compound & symmetry & case & method & DOS within ~0.2 eV of E$_F$ [states/eV per atom] \\
\hline
TiNi$_6$Ga & #123 & - & DFT-PBEsol & 0.791 \\
LaTiPd$_2$ & #123 & using the LaScPd$_2$ cell parameters & BEEF-vdW & 1.387 \\